Computed values

| compound | symmetry | case | theory | remark | result |
|---|---|---|---|---|---|
| InP | - | carbon–vacancy defect pair (C_P–V_In) | HSE | C_P–v_In(+3) can rearrange into a lower defect; C_P–v_In can rearrange into a lower defect | metastable transition level above valence band (+3/+2) 0.24 eV; metastable transition level below conduction band (+3/+2) 1.12 eV |
| BiSb7Te12 | C2/m | fluorine atom occupying a tellurium lattice site, 8j site at (0.03, 0.38, 0.35), most favorable growth conditions for the defect | r2SCAN+rVV10 with HSE06 band edges | - | formation energy with Fermi level in mid gap 1.25 eV |
| In3GaSeS5 | P3m1 | - | r²SCAN | - | formation energy -0.7 eV per atom |
| La3Ta2N5Se2 | I4/mmm | p-type transport | r2SCAN+SOC | The undoped crystal's own electrons and holes change the coefficient by 10 μV/K or more up to 10¹⁹ per cm³ at 600 K and up to 10²⁰ at 900 K, and the second set's often at heavier doping and lower temperature too. Those values, of which some even have their sign reversed, hang on the gap, and on giving electrons and holes the same relaxation time. r2SCAN usually makes a gap too narrow. HSE06 gives these bands a gap of 0.72 eV | highest power factor over relaxation time (with a coefficient of at least 100 microvolt per K, 300 K) 4.1 ×10¹⁰ W/(m K² s); highest power factor over relaxation time (with a coefficient of at least 100 microvolt per K, 600 K) 14 ×10¹⁰ W/(m K² s) |
| MgCd2Zn3Te6 | Pmm2 | - | r2SCAN+D3(BJ)-ATM | - | theoretical widest gap near the Fermi level 1.661 eV; theoretical gap between filled and empty levels 1.661 eV |
| MgNiP | P-6m2 | - | GGA-PBEsol | - | lattice constant a 3.735 Å; lattice constant c 3.614 Å; density 4.335 g/cm³; mean distance to the nearest neighbour 2.375 Å |
| Rb3NbSe3Te | R3m | - | HSE | - | theoretical band gap 2.6 eV |
| La2RuAgIn | P21/m | - | r²SCAN | - | permittivity at 633 nm (ε1) -2.1; permittivity at 633 nm (ε2) 21 |
| InAsS | P21/m | +0.8% uniaxial strain along [100] | GGA-PBEsol | - | volume 21 Å³ per atom |
| Y3Sc3RhSi2 | Amm2 | - | r²SCAN | - | elastic constant (C11) 124 GPa; elastic constant (C12) 61.7 GPa; elastic constant (C13) 60.0 GPa; elastic constant (C22) 139 GPa; elastic constant (C23) 47.0 GPa; elastic constant (C33) 141 GPa |
| Ni6CuAl | P4/mmm | - | r²SCAN | - | formation energy -0.2 eV per atom |
| Na2SrThBr8 | P2/m | - | r2SCAN+rVV10 | - | energy above hull 67 meV/atom; cohesive energy 3.83 eV/atom; density 4.06 g/cm³; formation energy with spin-orbit coupling -1.961 eV/atom |
| PtCdF6 | R-3 | - | GGA-PBEsol | - | lowest optical phonon at the zone centre (negative if imaginary) 112.8 cm⁻¹; mean electronic relative permittivity 3.094; long-wavelength refractive index (mean over directions) 1.759; birefringence (extraordinary less ordinary index) 0.055 |
| InN(11-20) with an YPd3(110) overlayer | - | - | r2SCAN+rVV10 | this method failed a lab check: work of separation | work of separation 2.17 J/m² |
| Ge3Si | R-3 | Mn substituting for Si, 1 in 16 | GGA-PBEsol | - | substitution energy 0.6 eV |
| Ti3As3Te | I-43m | - | GGA-PBEsol | - | density 6.20 g/cm³; energy above competing phases 104 meV/atom; states at Fermi level 0.61 per eV per atom |